Crystal  Space group  Functional  Result
Zn4InCrO7  P63/mmc  PBE+U  volume of the conventional unit cell 322.4 Å³; number of formula units Z 2
Hf5S2Se6Te2  P3m1  vdW-DF3-opt1  volume of the conventional unit cell 372.0 Å³; number of formula units Z 1
orthorhombic InGa₂Sb₃  Pmm2  PET-MAD-S 1.6 (machine-learned potential)  volume of the conventional unit cell (12 atoms) 370.7 Å³; volume per atom 30.89 Å³
trigonal ScAl₅N₆  P31m  LDA  volume of the conventional unit cell (12 atoms) 128.2 Å³; volume per atom 10.68 Å³